r2SCAN+rVV10 gives HfLaSbO$_{6}$ (R$\bar{3}$m) a volume of the conventional unit cell (hexagonal axes, 54 atoms) of 765.7 Å³ and a volume per atom of 14.18 Å³.

HSEsol gives V$_{2}$Zr$_{2}$CN (P2/m) a volume of the conventional unit cell (Z = 1) of 78.44 Å³.

r2SCAN predicts that MgTi2Pd9 (P4/mmm) has a volume of the conventional unit cell of 178.9 Å³, a number of formula units Z of 1 and a volume per atom of 14.91 Å³.

PET-OMat-S (machine-learned potential) gives La6TeS12 (R-3) a volume of the conventional unit cell (hexagonal axes) of 1561 Å³ and a number of formula units Z of 3.

PET-OMat-S (machine-learned potential) predicts that BaCa (P4/nmm) (remark: doubtful: it relaxed to a cell whose proportions differ from the given one's by over 8%) has a volume of the conventional unit cell (4 atoms) of 212.1 Å³.

PBE gives wolframite-type WMgO$_{4}$ a volume of the conventional unit cell of 135.5 Å³ and a number of formula units Z of 2.

r2SCAN+U predicts that V$_{2}$NaF$_{6}$ (P$\bar{3}$1c) has a volume of the conventional unit cell of 215.8 Å³ and a number of formula units Z of 2.

r2SCAN-L gives TiMgN$_{2}$ (R$\bar{3}$m) a volume of the conventional unit cell (hexagonal axes, 12 atoms) of 116.9 Å³.

r2SCAN gives cubic Dy3InN (Pm-3m, no. 221) a volume of the conventional unit cell (5 atoms) of 110.0 Å³.

r2SCAN gives Mo$_{2}$BeZnN$_{4}$ (P3m1) a volume of the conventional unit cell (8 atoms) of 76.88 Å³ and a volume per atom of 9.610 Å³.

r2SCAN predicts that LaAs (Cmcm) has a volume of the conventional unit cell (8 atoms) of 226.5 Å³.

r2SCAN predicts that Cs2HfO3 (Cmcm) has a volume of the conventional unit cell (Z = 4) of 516.7 Å³.